First-principles data

Within DFT (r2SCAN), orthorhombic AuSb<sub>2</sub>P (Pmm2) is found to have a hyperbolic window width of 0.00 eV and an absorptive part ε<sub>2</sub> of the interband dielectric function averaged from 800 to 2500 nm of 49.
Within DFT (PBEsol), rhombohedral In<sub>2</sub>Al<sub>3</sub>As<sub>2</sub>Sb<sub>3</sub> (R3m) (-1.5% isotropic strain within the (0001) plane) (remark: without LO-TO splitting) is found to have a highest optical phonon frequency at Γ of 358 cm^-1.
Within DFT (r2SCAN), Sc4MoRu5 (P4/mmm) is found to have a resistivity–mean free path product along the worst axis of 35.2 ×10⁻¹⁶ Ω m².
C14H14N2O4Zn (P-1) was studied in r2SCAN+SOC, where its valence-band spin splitting Δ<sub>v</sub> equals 0.00 meV, its coefficient α of the SOC-induced valence-band spin splitting equals 0.00 eV Å, its spin splitting of the conduction band equals 0.00 meV and its conduction band spin splitting parameter α<sub>c</sub> equals 0.00 eV Å.